First-principles data

Q: What does GGA-PBE give for Al2CoMn2Pr (Pmma)?
A: The unit cell volume (12 atoms) is 214.2 Å³.

Q: What does OFR2 give for MnP-type ZrTe (Pnma)?
A: The volume of the unit cell (8 atoms) is 192.9 Å³ and the volume per atom is 24.11 Å³.

Task: estimate the MACE-MPA-0 (machine-learned potential) result for ordered Al0.75Ga0.25P0.25Sb0.75 (Amm2).
Answer: cell volume (16 atoms) 439.0 Å³

Q: What does GGA-PBEsol give for WSrF6 (P312)?
A: The unit-cell volume is 137.0 Å³ and the number of atoms in the cell is 8.

Task: estimate the PET-OMat-S (machine-learned potential) result for NiTa3Si4 (Pm).
Answer: volume of the unit cell 117.7 Å³, number of atoms in the cell 8 and volume per atom 14.72 Å³

Task: estimate the r²SCAN result for LuAuSi (P-6m2).
Answer: unit-cell volume (Z = 2) 114.0 Å³

Q: What does GGA-PBE give for Pr2Te4O11 (C2/c)?
A: The volume of the conventional unit cell is 1118 Å³ and the number of atoms in the cell is 68.

Q: What does SevenNet-0 (machine-learned potential) give for Ag2TaW (Imm2) (remark: doubtful: it relaxed to a cell whose proportions differ from the given one's by over 8%)?
A: The volume of the unit cell is 137.3 Å³ and the number of formula units Z is 2.

Task: estimate the MACE-MPA-0 (machine-learned potential) result for ThCs2BrCl4I (I4mm).
Answer: unit cell volume 763.4 Å³ and number of formula units Z 2

Task: estimate the GGA-PBEsol result for InCuSTe (R3m).
Answer: unit cell volume (hexagonal axes) 304.7 Å³, number of formula units Z 3 and volume per atom 25.39 Å³

Q: What does r²SCAN give for Rh5V3 (Amm2)?
A: The unit cell volume is 216.0 Å³ and the number of formula units Z is 2.

Task: estimate the PET-OMAD-S (machine-learned potential) result for LuRbTe2 (R-3m).
Answer: unit cell volume (hexagonal axes) 422.4 Å³, number of atoms in the cell 12 and volume per atom 35.20 Å³